Within r2SCAN, monoclinic Ir$_3$Co$_3$W$_2$ (space group Pm) is found to have a formation energy per atom of -0.2 eV/atom.
Within HSE06, stannite-type CCoTS is found to have a formation energy per atom of -0.6 eV/atom.
Within r²SCAN+U, monoclinic KVCO$_7$P (space group P2$_1$) is found to have a formation energy per atom of -2.2 eV/atom.
Within r²SCAN+U+rVV10, monoclinic VCuRbCl$_6$ (space group C2) is found to have a formation energy per atom of -1.4 eV/atom.
monoclinic RhInLi$_2$O$_4$ (space group P2/m) was studied in SevenNet-0 (machine-learned potential), where its formation energy per atom equals -1.5 eV/atom.
monoclinic ScFe$_3$O$_6$ (space group C2/c) was studied in HSE06, where its formation energy per atom equals -2.2 eV/atom.
CuZn2AlSe4 (space group I-42m) was studied in r2SCAN, where its formation energy per atom equals -0.8 eV/atom.
cubic Pa$_3$As$_4$ (space group I$\bar{4}$3d) was studied in r2SCAN, where its formation energy per atom equals -1.2 eV/atom.
SrAu2In (space group R-3m) was studied in r2SCAN, where its formation energy per atom equals -0.6 eV/atom.
Within r²SCAN+D3(BJ), rhombohedral tin monophosphide (space group R3m) is found to have a formation energy per atom of 0.0 eV/atom.
Within r2SCAN, tetragonal Ag$_2$Ti$_3$ (space group I4/mmm) is found to have a formation energy per atom of 0.0 eV/atom.
rhombohedral KFrF$_2$ (space group R$\bar{3}$m) was studied in r2SCAN, where its formation energy per atom equals -2.8 eV/atom.